First-principles data

formula & symmetry & case & functional & splitting of the conduction edge between the spins by G0W0 from r2SCAN with spin-orbit coupling [eV] & margin from the conduction edge up to the lowest empty d level by G0W0 from r2SCAN with spin-orbit coupling [eV] \\
\hline
delafossite copper(I) ferrite & - & - & spin-polarised G₀W₀@r²SCAN (with r²SCAN+U's spin-orbit coupling added) & 0.00 & 0.00 \\
orthorhombic iron cobaltite & Imma & start: r²SCAN & spin-polarised G₀W₀@r²SCAN (with r²SCAN+U's spin-orbit coupling added) & 0.16 & 0.00 \\